Rh2Ir7C (P-6m2) was studied in r²SCAN, where its crystal density equals 19.46 g/cm3, its crystal binding energy relative to isolated atoms equals 6.69 eV atom⁻¹ and its D(EF) equals 0.944 per eV per atom.